Cs$_2$S$_6$Y$_2$Zr [C2/m]
functional: r2SCAN+rVV10
unit-cell volume (22 atoms): 650.8 Å³

ScRuNiZn [Pmmm]
functional: r2SCAN
unit-cell volume: 56.01 Å³
number of formula units Z: 1
volume per atom: 14.00 Å³

As$_5$In$_6$P [Cm]
functional: PBE
unit-cell volume: 697.3 Å³
number of formula units Z: 2

SSeSn$_2$ [R-3m]
functional: LDA
unit-cell volume (hexagonal axes): 292.4 Å³
number of formula units Z: 3

ε-Fe$_3$Ge
functional: r2SCAN
unit-cell volume (Z = 2): 98.00 Å³

I$_6$LiNaO$_{16}$ [P-4]
functional: r2SCAN
unit-cell volume: 372.8 Å³
number of formula units Z: 1

CuLa$_2$Si [Pmmm]
functional: HSE06
unit-cell volume (4 atoms): 100.8 Å³

ScPtNS [P4/mmm]
functional: LDA
unit-cell volume (4 atoms): 54.47 Å³

AcCrO$_4$Sr [I4mm]
functional: r2SCAN+U
unit-cell volume (Z = 2): 194.0 Å³

Al$_2$C$_2$Mo$_3$Ti [P3m1]
functional: LDA
unit-cell volume: 103.0 Å³
number of atoms in the cell: 8

CuPt-ordered AsIn$_2$Sb [R3m]
functional: PBEsol
unit-cell volume (hexagonal axes, 12 atoms): 377.0 Å³

Ca$_2$O$_6$SnTi [P4/mmm]
functional: rigid-ion Morse (force field)
unit-cell volume (Z = 1): 121.9 Å³